Zr4IrZn (I422)
functional: r2SCAN meta-GGA
intensity reflection coefficient at 450 nm: 54 %
intensity reflection coefficient at 550 nm: 56 %
intensity reflection coefficient at 633 nm: 59 %
intensity reflection coefficient at 650 nm: 60 %

Dy2NiSi6 (Cmce)
functional: r2SCAN meta-GGA
remark: 4f levels left out
calculated electronic band gap: 0.00 eV

beta-Ga2O3, Ga-site Ge neighboring O-site N (Ge_Ga–N_O)
functional: HSE06 hybrid DFT
remark: shallow levels aren't counted
lowest stable charge state: 0 e

SrHfAs2 (R3m)
functional: r2SCAN+rVV10
bare Drude plasma energy: 1.72 eV
minimum unscreened ħω_p over polarizations: 1.16 eV
lowest bulk plasmon energy: 0.47 eV
width of the transparency window above the plasmon: 0.32 eV
absorptance averaged over the solar spectrum in the opaque limit: 59 %
daylight transmittance of a 10 nm film: 46 %

Ga3AlSb4 (P-43m)
functional: r2SCAN and r2SCAN+rVV10
remark: signs depend on the cell's orientation
ionic contribution to the clamped EO tensor element r41: 0.94 pm/V

ZnAl2B2ON4 (C2/m)
functional: r2SCAN meta-GGA
mass density: 4.00 g/cc
energy relative to competing phases: 278 meV atom⁻¹
energy of cohesion: 5.58 eV atom⁻¹

VMnGa (I4mm), under uniaxial strain of +1.5% in the [001] direction
functional: DFT (PBEsol)
volume per atom: 12.4 A^3/atom

ZrTiGe (P-62m)
functional: DFT (PBEsol)
mean density of states in a window of roughly ±0.2 eV centred on EF: 0.631 states/eV per atom
Voigt–Reuss–Hill shear modulus: 84.39 GPa
Young's modulus E in the Hill approximation: 211.2 GPa
elastic constant C11: 255.5 GPa
elastic constant C12: 77.00 GPa
elastic constant C13: 103.7 GPa

Ni8Sb (I4/mmm), (100) surface, 11.3 Å film
functional: r2SCAN meta-GGA
magnetization M: 0.43 μB/atom

Y2Ni3Cu (P63/mmc)
functional: r2SCAN meta-GGA
yttrium 4d density of states at the Fermi energy per eV per yttrium atom: 0.49
nickel 3d density of states at the Fermi energy per eV per nickel atom: 0.33
copper 3d density of states at the Fermi energy per eV per copper atom: 0.11

CoRhAs2 (P2_1/m), (010) surface, 5.3 Å thick film
functional: r2SCAN meta-GGA
remark: doubtful
mean density of states in a window of roughly ±0.2 eV centred on EF: 0.637 states/eV per atom

BAs(111)B/InGaO3(0001) interface
functional: r2SCAN+rVV10
work of separation W_sep: 2.30 J m-2
minimum distance across the interface d_min: 1.34 Å
interface dipole potential step ΔV: 1.00 eV